Calculated properties

According to r²SCAN, Cu1 Ni1 V1 Zn1 (space group P4mm) has a states at the Fermi level per eV per atom of its element (V 3d) of 1.31, a states at the Fermi level per eV per atom of its element (Ni 3d) of 0.61, a states at the Fermi level per eV per atom of its element (Cu 3d) of 0.14 and a states at the Fermi level per eV per atom of its element (Zn 3d) of 0.009.
According to r²SCAN, Ca1 Cr1 Ni1 P2 (space group I-4m2) has a states at the Fermi level per eV per atom of its element (Ca 3d) of 0.16, a states at the Fermi level per eV per atom of its element (Cr 3d) of 0.40, a states at the Fermi level per eV per atom of its element (Ni 3d) of 0.23 and a states at the Fermi level per eV per atom of its element (P 3p) of 0.16.
According to r²SCAN, Ca6 Pd2 Sn1 (space group Immm) has a states at the Fermi level per eV per atom of its element (Ca 3d) of 0.35, a states at the Fermi level per eV per atom of its element (Pd 4d) of 0.080, a states at the Fermi level per eV per atom of its element (Sn 5s) of 0.014 and a states at the Fermi level per eV per atom of its element (Sn 5p) of 0.25.
At the r²SCAN level, EuOsRhSi2 (space group I-4m2) shows a states at the Fermi level per eV per atom of its element (Eu 5d) of 0.36, a states at the Fermi level per eV per atom of its element (Eu 4f) of 1.35, a states at the Fermi level per eV per atom of its element (Os 5d) of 0.53, a states at the Fermi level per eV per atom of its element (Rh 4d) of 0.25 and a states at the Fermi level per eV per atom of its element (Si 3p) of 0.20.
At the r²SCAN level, Ir4 Rh1 W5 (space group P4/mmm) shows a states at the Fermi level per eV per atom of its element (W 5d) of 0.46, a states at the Fermi level per eV per atom of its element (Rh 4d) of 0.29 and a states at the Fermi level per eV per atom of its element (Ir 5d) of 0.26.
At the r²SCAN level, Al3 Cu2 Ni1 Sc2 Ti1 (space group Amm2) shows a states at the Fermi level per eV per atom of its element (Sc 3d) of 0.61, a states at the Fermi level per eV per atom of its element (Ti 3d) of 1.43, a states at the Fermi level per eV per atom of its element (Ni 3d) of 0.28, a states at the Fermi level per eV per atom of its element (Cu 3d) of 0.12 and a states at the Fermi level per eV per atom of its element (Al 3p) of 0.24.
According to r²SCAN, LaMg3Ni8 (space group R3m) has a states at the Fermi level per eV per atom of its element (La 5d) of 0.58, a states at the Fermi level per eV per atom of its element (La 4f) of 0.071 and a states at the Fermi level per eV per atom of its element (Ni 3d) of 0.86.
At the r²SCAN level, Ag2 F6 La1 (space group C2/m) shows a states at the Fermi level per eV per atom of its element (Ag 4d) of 0.71, a states at the Fermi level per eV per atom of its element (La 5d) of 0.018, a states at the Fermi level per eV per atom of its element (La 4f) of 0.005 and a states at the Fermi level per eV per atom of its element (F 2p) of 0.11.
At the r²SCAN level, Be4 Co1 Cu3 (space group P4/mmm) shows a states at the Fermi level per eV per atom of its element (Co 3d) of 0.48 and a states at the Fermi level per eV per atom of its element (Cu 3d) of 0.11.
At the r²SCAN level, Bi4 Ni3 (space group C2/m) shows a states at the Fermi level per eV per atom of its element (Ni 3d) of 0.56, a states at the Fermi level per eV per atom of its element (Bi 6s) of 0.048 and a states at the Fermi level per eV per atom of its element (Bi 6p) of 0.45.
According to r²SCAN, Mo1 Nb2 Zr1 (space group P4/mmm) has a states at the Fermi level per eV per atom of its element (Zr 4d) of 1.07, a states at the Fermi level per eV per atom of its element (Nb 4d) of 1.08 and a states at the Fermi level per eV per atom of its element (Mo 4d) of 0.64.
According to r²SCAN, Ca2TiIr3 (space group P63/mmc) has a states at the Fermi level per eV per atom of its element (Ca 3d) of 0.32, a states at the Fermi level per eV per atom of its element (Ti 3d) of 1.13 and a states at the Fermi level per eV per atom of its element (Ir 5d) of 0.66.
At the r²SCAN level, Au7 Ga1 Sb2 Sn2 (space group I4/mmm) shows a states at the Fermi level per eV per atom of its element (Sb 5p) of 0.65.
According to r2SCAN+rVV10, S2 Ta1 (space group P6<sub>3</sub>/mmc) has a states at the Fermi level per eV per atom of its element (Ta 5d) of 1.22 and a states at the Fermi level per eV per atom of its element (S 3p) of 0.17.
According to r²SCAN, Co2 Mg1 P1 (space group Pnma) has a states at the Fermi level per eV per atom of its element (Co 3d) of 0.51 and a states at the Fermi level per eV per atom of its element (P 3p) of 0.11.
At the r2SCAN+U+rVV10 level, Ag1 Br6 Mn1 Tl2 (space group C2/m) shows a states at the Fermi level per eV per atom of its element (Tl 6s) of 0.003, a states at the Fermi level per eV per atom of its element (Tl 6p) of 0.003, a states at the Fermi level per eV per atom of its element (Ag 4d) of 0.22, a states at the Fermi level per eV per atom of its element (Mn 3d) of 0.16 and a states at the Fermi level per eV per atom of its element (Br 4p) of 0.15.